{"compound": "C8H16HgMnN12S8", "space_group": "I-4, No. 82", "method": "r2SCAN+rVV10", "net moment [μB per formula unit]": 5.00}